Q: What does MS1 give for the barium magnesium sulfide BaMg2S3 [Immm]?
A: The unit cell volume (12 atoms) is 279.5 Å³.

Q: What does r2SCAN+rVV10 give for SiO2 (silica) [C2/m]?
A: The cell volume V (Z = 8) is 330.0 Å³.

Q: What does SevenNet-0 (machine-learned potential) give for SrH2 [Fm-3m]?
A: The unit-cell volume (Z = 4) is 200.2 Å³.

Q: What does MACE-MPA-0 (machine-learned potential) give for CaReSbBi [I4/mmm]?
A: The unit cell volume is 400.1 Å³, the number of formula units Z is 4 and the volume per atom is 25.01 Å³.

Q: What does sX-LDA give for Ca1 N1 O2 Sb1 [I4/mcm]?
A: The volume of the unit cell is 226.2 Å³, the number of atoms in the cell is 20 and the volume per atom is 11.31 Å³.

Q: What does r2SCAN meta-GGA give for the platinum aluminum boride Pt3AlB [R-3c]?
A: The conventional cell volume (hexagonal axes) is 408.9 Å³ and the number of formula units Z is 6.

Task: estimate the r2SCAN meta-GGA result for Pd3InSnSe2 [R-3m].
Answer: volume of the unit cell (hexagonal axes, Z = 3) 419.8 Å³ and volume per atom 19.99 Å³

Task: estimate the DFT (PBEsol) result for Sc6O [P-31m].
Answer: unit cell volume 140.9 Å³, number of formula units Z 1 and volume per atom 20.13 Å³